Simulation summary

r2SCAN predicts that ordered Hf₀.₅Zr₀.₅N (space group I4₁/amd) has a density of states N(E) averaged over approximately E_F ± 0.2 eV of 0.296 states/eV per atom.

HSE06 predicts that Cu₂AsS₄ (space group I4̄2m) has a theoretical energy band gap of 0.00 eV.

r²SCAN+D4 gives GaZn₂LiS₄ (space group I4̄2m) (pressurized to 5 GPa) an average volume per atom of 18.2 Å³ per atom.

r²SCAN+rVV10 predicts that TeSe (space group Fm-3m) has a reflectivity at 450 nm of 97 %, a reflectivity at 550 nm of 97 %, a reflectivity at 633 nm of 97 % and a reflectivity at 650 nm of 97 %.

r²SCAN+rVV10 gives YTe2S (space group Cmcm) an energy per unit area required to peel a layer from the bulk of 25.3 meV Å⁻², an E_exfol/atom of 56 meV per atom, a Fermi-level DOS of the isolated layer of 0.15 per eV per atom, a work function of the layer of 4.65 eV and a single-layer thickness (outermost atoms, center to center) of 8.44 Å.

r²SCAN + spin-orbit coupling gives AlB2-type HfB₂ (space group P6/mmm) (remark: The undoped crystal's own electrons and holes change the coefficient by 10 μV/K or more up to 10²¹ per cm³ at 300 K, up to 10²¹ at 600 K and up to 10²¹ at 900 K, and the second set's often at heavier doping and lower temperature too. Those values, of which some even have their sign reversed, hang on the overlap, and on giving electrons and holes the same relaxation time. r2SCAN can close a real gap. HSE06 gives these bands no gap) an intrinsic Seebeck coefficient at room temperature of -11 μV K⁻¹, an intrinsic Seebeck coefficient at 600 K of -22 μV K⁻¹ and an intrinsic Seebeck coefficient at 900 K of -32 μV K⁻¹.

HSE06 predicts that TaGa (space group Cmmm) (remark: doubtful) has a density of states N(E) averaged over approximately E_F ± 0.2 eV of 0.347 states/eV per atom.

r²SCAN+rVV10 predicts that (CH₃NH₃)₂AgInBr₆ (space group P3̄) has a m* of holes parallel to the (001) plane of 4.2 m0 and a hole mass parallel to the c-axis of 3.7 m0.

r²SCAN+rVV10 with HSE06 band edges predicts that tungsten on the molybdenum site (W_{Mo}) in 2H-MoSe₂ (optimal growth conditions for forming the defect) (remark: further charges may be stable) has a formation energy (E_F = E_g/2) of 0.01 eV.

r²SCAN+rVV10 gives C₈H₁₄N₄OS (space group P1̄) an electron density-of-states effective mass of 8.1 m0, an effective DOS N_c (T = 300 K) of 5.7e+20 per cm³, an energy separation between the two lowest conduction bands of 0.06 eV, a m_h* of 11 m0, a hole density-of-states effective mass of 13 m0 and an effective density of states for holes at room temperature of 1.1e+21 per cm³.

rev-vdW-DF2 gives PtSi (space group Pm3̄m) (in the unit cell of RuSi) a density of states N(E) averaged over approximately E_F ± 0.2 eV of 0.279 states/eV per atom and an average Fermi velocity of 11.15 10⁵ m/s.

LDA predicts that AgCaSeI (space group R3̄m) has a harmonic average of the effective mass of holes over crystal directions of 0.759 m0.